Sr6Ge5N2 [Pmmn] | r2SCAN+rVV10 | incompressibility 51 GPa
C6H8CdN10O4 [No. 15] | r2SCAN+rVV10 | incompressibility 22 GPa
Y4NiIr3 [No. 47] | r²SCAN | incompressibility 125 GPa
ScTa3Fe8 [No. 160] | r²SCAN | incompressibility 176 GPa
La4SiSbTe2 [No. 10] | r2SCAN+rVV10 | incompressibility 59 GPa
LaRu2B2 [No. 70] | r²SCAN | incompressibility 177 GPa
Co5CuTi6 [No. 65] | SevenNet-0 (machine-learned potential) | incompressibility 155 GPa
ZnSiSbAs [I212121] | GGA-PBEsol | incompressibility 64 GPa